{"formula": "C8H8N2Br2", "sg": "C2/m", "xc": "r2SCAN+rVV10", "elastic constant (C46) [GPa]": 2.4}
{"formula": "Ba3Mn2IrO9", "sg": "R-3m", "xc": "r2SCAN+U", "elastic constant (C11) [GPa]": 206, "elastic constant (C12) [GPa]": 68.5, "elastic constant (C13) [GPa]": 50.1, "elastic constant (C33) [GPa]": 235, "elastic constant (C44) [GPa]": 37.0, "elastic constant (C14) [GPa]": 0.4}
{"formula": "La3AsO3", "sg": "R-3", "xc": "r²SCAN", "elastic constant (C11) [GPa]": 129, "elastic constant (C12) [GPa]": 64.8, "elastic constant (C13) [GPa]": 54.7, "elastic constant (C33) [GPa]": 137, "elastic constant (C44) [GPa]": 47.5, "elastic constant (C14) [GPa]": 0.7}
{"formula": "GaGeO3", "sg": "P-31m", "xc": "r²SCAN", "elastic constant (C11) [GPa]": 288, "elastic constant (C12) [GPa]": 100, "elastic constant (C13) [GPa]": 73.0, "elastic constant (C33) [GPa]": 192, "elastic constant (C44) [GPa]": 41.5, "elastic constant (C15) [GPa]": -17.2}